Simulation summary

- BaMgC2O6 (R-3): HISS lowest optical phonon at the zone centre (negative if imaginary) 46.07 cm⁻¹
- Cu2Cr3HfS8 (Pmna): r2SCAN bulk modulus 93 GPa
- Y2IrPdIn4 (Amm2): r2SCAN elastic constant (C44) 29.6 GPa, elastic constant (C55) 50.5 GPa, elastic constant (C66) 75.4 GPa
- Y6SnP3S2 (C2/m): r2SCAN elastic constant (C11) 178 GPa, elastic constant (C12) 33.0 GPa, elastic constant (C13) 33.5 GPa, elastic constant (C22) 141 GPa, elastic constant (C23) 73.9 GPa, elastic constant (C33) 144 GPa
- Ag(001)–Ti-ended 312 MAX-type Ti3AlC2(0001) interface: r²SCAN+rVV10 work of separation 3.04 J/m², work of adhesion (at most twice the metal's surface energy) 2.59 J/m², contact angle 0 degrees, spacing 2.32 Å
- BaAlIn3 (I4mm): PBEsol (remark: without LO-TO splitting) highest zone-center phonon frequency 285 cm-1
- CaSnGeCl6 (P42nm), 119Sn Mössbauer spectrum: r²SCAN+rVV10 isomer shift against CaSnO3 or SnO2 (Sn) 4.38 mm/s, quadrupole splitting (Sn) 0.20 mm/s, field gradient Vzz (Sn) -2.36 ×10²¹ V/m², field gradient's asymmetry (Sn) 0.33
- Cu2O (Pn-3m), Zn on Cu's site next to Zn on Cu's site: HSE06 (remark: the host may rearrange around Zn_Cu–Zn_Cu(-1); shallow levels aren't counted) lowest stable charge -1 e